First-principles data

1. CeNp3O8 (Cmmm): r2SCAN+U magnetic moment 0.8 μB/atom
2. CsScSn2F8 (No. 2): r2SCAN with spin–orbit coupling valence spin splitting 0.00 meV, valence spin splitting coefficient α 0.00 eV Å, conduction spin splitting 0.00 meV, conduction spin splitting coefficient α 0.00 eV Å
3. FeCo(110)/B(11-20), coincidence cell 2: r2SCAN+rVV10 shortest distance across 2.01 Å, interface dipole 0.785 eV
4. WGa9 (C2/m): DFT (r2SCAN) volume 19 Å³/atom
5. Na3Ca3InP4 (No. 186), 300 K: DFT (r2SCAN) lattice thermal conductivity (a) 0.95 W/(m K), lattice thermal conductivity (b) 0.95 W/(m K), lattice thermal conductivity (c) 1.4 W/(m K)
6. SrMn2AsP (No. 107): DFT (r2SCAN) formation energy -1.0 eV/atom
7. BaMgIn3 (No. 119): DFT (r2SCAN) density of states within about 0.2 eV of the Fermi level 0.309 states/eV per atom
8. LiSi2B (No. 137): DFT (r2SCAN) volume 13 Å³/atom
9. Sc3Zn9Al2 (No. 71): DFT (r2SCAN) mean Bader basin volume (Sc) 12.2 Å³, mean Bader basin volume (Zn) 18.3 Å³, mean Bader basin volume (Al) 12.8 Å³
10. Pa2Br8F (Immm): hybrid DFT (HSE06) computed least direct gap 0.50 eV
11. CaCo2Ga (R-3m): DFT (r2SCAN) shear modulus 34.3 GPa, Young's modulus 89.7 GPa, Poisson ratio 0.31, density 5.02 g/cm³, hydrostatic bulk modulus 72.1 GPa, universal anisotropy index 6.0
12. Cr2MoSiO6 (No. 1): r2SCAN+U field gradient Vzz (Mo) 5.38 ×10²¹ V/m², field gradient's asymmetry (Mo) 0.26, quadrupole coupling size (Mo) 2.86 MHz, highest NQR line (Mo) 0.847 MHz, field gradient Vzz (Si) 1.90 ×10²¹ V/m², field gradient's asymmetry (Si) 0.02
13. BaAsS3 (No. 14): r2SCAN+rVV10 bulk over shear modulus 2.23, longitudinal sound speed 3.48 km/s, transverse sound speed 1.84 km/s, mean sound speed 2.06 km/s, Debye temperature 204 K, minimum lattice thermal conductivity 0.44 W/(m K)
14. Ta5Pd (Cmmm), (010) surface, 20.2 Å film: DFT (PBEsol) density of states within about 0.2 eV of the Fermi level 0.990 states/eV per atom
15. Ba2GeSb4S10 (001) surface (No. 135), outermost layer 2 S, subsurface Ba2Ge, from the bulk band edges: hybrid DFT (HSE06) surface electron affinity 4.2 eV
16. Ca2AuSi (No. 11): DFT (r2SCAN) computed band gap 0.0 eV
17. AgInHfS3 (No. 63): DFT (r2SCAN) shear modulus 25.3 GPa, Young's modulus 65.3 GPa, Poisson ratio 0.29, density 5.91 g/cm³, hydrostatic bulk modulus 47.2 GPa, universal anisotropy index 1.2
18. ZnAs (Pbca): r2SCAN+rVV10 shear modulus 45 GPa, Young's modulus 113 GPa
19. NdMn2O5 (No. 55): r2SCAN+U isochoric specific heat at 298 K 0.445 J/(g K)
20. wurtzite beryllium oxide, F_{i} migration, q=+1: DFT (r2SCAN) (remark: At the highest saddle the closed shell isn't the lowest electronic state; this method missed its lab check) migration barrier (in all three dimensions) 2.26 eV
21. C26H32Cl2MnN4O2 (No. 2): r2SCAN+rVV10 field gradient Vzz (Mn) -2.22 ×10²¹ V/m², field gradient's asymmetry (Mn) 0.79, quadrupole coupling size (Mn) 17.7 MHz, highest NQR line (Mn) 4.84 MHz, field gradient Vzz (O) -12.7 ×10²¹ V/m², field gradient's asymmetry (O) 0.75
22. Mo2Co3Cu (No. 187): PBEsol+DMFT computed band gap 0.0 eV
23. CeSnBr6 (No. 12): r2SCAN+rVV10 effective density of valence states at 300 K 1e+20 per cm³, distance to the next valence band 0.95 eV
24. SrZn2GaGe (No. 44): DFT (r2SCAN) colour CIELAB (L*) 79, colour CIELAB (a*) -4, colour CIELAB (b*) -4, colour CIELAB (C*) 6
25. Ca2LuNbO6 (P21/c): DFT (r2SCAN) nearest neighbours (Nb–O) 1.99 Å, nearest neighbours (Lu–O) 2.19 Å, nearest neighbours (Ca–O) 2.32 Å
26. NaIF6 (No. 166): DFT (r2SCAN) computed smallest direct gap 4.134 eV
27. La6Pt4Sn (No. 63): DFT (r2SCAN) computed band gap with spin-orbit coupling 0.00 eV
28. CaAgTe2 (P4/mmm), on the lattice of CaAgSe2: BLYP density of states within about 0.2 eV of the Fermi level 0.405 states/eV per atom, mean Fermi velocity 5.967 10⁵ m/s
29. YPt3Ga2 (No. 191): DFT (r2SCAN) states at the Fermi level per eV per atom of its element (Y 4d) 0.39, states at the Fermi level per eV per atom of its element (Pt 5d) 0.20, states at the Fermi level per eV per atom of its element (Ga 4s) 0.026, states at the Fermi level per eV per atom of its element (Ga 4p) 0.22
30. Mg3Y3AgSi2 (P-62m): DFT (PBEsol) bulk modulus 74 GPa
31. Fe2Ge (No. 62): DFT (r2SCAN) states at the Fermi level per eV per atom of its element (Fe 3d) 0.73, states at the Fermi level per eV per atom of its element (Ge 4s) 0.052, states at the Fermi level per eV per atom of its element (Ge 4p) 0.28
32. Pd3Te2 (Cmcm): DFT (r2SCAN) mean on site force constant (Pd) 70 N/m, mean on site force constant (Te) 102 N/m